DFT results

[r2SCAN+rVV10] CaBiO2Br (I4mm): magnetic moment = 0.00 μ_B/atom
[PBEsol+DMFT at 600 K] Sr2NiSbO6 (I4/m), double counting: following, kelvin: 600: magnetic-ion contribution to the states at the poorer edge of that gap = 0.0 %
[DFT-PBEsol] Cs13Fe2O5 (P321): crystal density = 2.49 g/cc, N(EF) = 0.75 per eV per atom
[DFT (r2SCAN)] MgIr3 (Imm2): atomic volume = 14.4 A^3/atom
[DFT-PBE] cubic Laves phase SrIr2: D(E) averaged from about 0.2 eV below to about 0.2 eV above EF = 1.036 states/eV per atom
[DFT-PBE] beta′-AgZn (Pm-3m) (remark: without LO-TO splitting): highest Γ-point phonon frequency = 145 cm⁻¹
[PW91] GaAs (gallium monoarsenide), (001) plane strained biaxially by -2%: calculated energy band gap = 0.51 eV [measured: unstrained GaAs (cubic, F-43m): band gap = 1.42 eV (direct)]
[DFT (r2SCAN)] ScAuSi (F-43m): crystal density = 7.68 g/cc, energy above the lowest-energy combination of other phases = 67 meV atom⁻¹, crystal binding energy relative to isolated atoms = 4.78 eV per atom
[r2SCAN+rVV10] CaY2Ge2Te2 (R-3m): formation enthalpy = -1.29 eV per atom
[DFT (r2SCAN)] ZrS3 (zirconium trisulphide) (P21/m): ε∞ = 6.98
[DFT (r2SCAN)] TaWSi (P3m1), same cell size and shape as TaNbSi: phonon-limited in-plane resistivity ρab at room temperature = 30.05 μΩ cm, phonon-limited resistivity along the c axis at room temperature = 30.12 μΩ cm, EPC constant λ = 0.824, electron mean free path (EMFP) at room temperature = 3.983 nm
[DFT (r2SCAN)] Mg2RhSb (F-43m): crystal density = 6.33 g/cc, energy above the lowest-energy combination of other phases = 277 meV atom⁻¹, N(EF) = 0.20 per eV per atom
[DFT-PBEsol] FeN (I4/mmm): D(E) averaged from about 0.4 eV below to about 0.4 eV above EF = 1.131 states/eV per atom, maximum spin magnetic moment on a single atom = 1.989 μB
[r2SCANh] KAlS2 (I-4m2): calculated energy band gap = 3.68 eV
[DFT (r2SCAN)] LaAcRu4 (F-43m): maximum local magnetic moment = 0.93 μB, spontaneous magnetization = 0.33 T, magnitude of the spin polarization at the Fermi level = 64 %, energy by which FM order is favored over the best competing order = 8 meV per magnetic atom
[DFT (r2SCAN)] Sc4NiAlSi4 (Pmmn): crystal density = 3.66 g/cc, energy above the lowest-energy combination of other phases = 47 meV atom⁻¹, crystal binding energy relative to isolated atoms = 5.09 eV per atom, N(EF) = 0.45 per eV per atom
[DFT (r2SCAN)] NiAg2Al (F-43m): D(E) averaged from about 0.2 eV below to about 0.2 eV above EF = 0.398 states/eV per atom, mean Fermi speed = 8.895 10⁵ m/s, VRH shear modulus G = 13.94 GPa, Young's modulus (Voigt–Reuss–Hill average) = 40.44 GPa, single-crystal elastic constant C11 = 135.9 GPa, single-crystal elastic constant C12 = 135.1 GPa
[PBE+D3(BJ)] As4S3Se3 (Cm), sheet, number of layers: 1: energy of cleavage = 0.45 J/m^2
[r2SCAN+rVV10] Zr3Rh2IrBi3 (P3m1): hole effective mass in the heaviest direction = 0.59 mₑ, splitting between the top two valence bands at the VBM = 0.01 eV, minimum energy separation to the next conduction band for states near the CBM = 0.58 eV, minimum splitting between the top two valence bands near the VBM = 0.00 eV, max(⟨me*⟩, ⟨mh*⟩) = 0.55 mₑ
[hybrid DFT (HSE06)] SrH2 (strontium dihydride) (I4/mmm): magnetic moment = 0.00 μ_B/atom
[DFT (r2SCAN)] NaBa2BrO6 (Fm-3m): atomic volume = 13.7 A^3/atom
[CHGNet 0.3.0 (machine-learned potential)] rock salt scandium monophosphide: compression modulus = 73 GPa
[DFT-PBE] CsPb2Nb3O10 (P4/mmm): atomic volume = 15.6 A^3/atom
[r2SCAN+rVV10] NiAs2 (nickel diarsenide) (C2/c): static dielectric constant = 29.0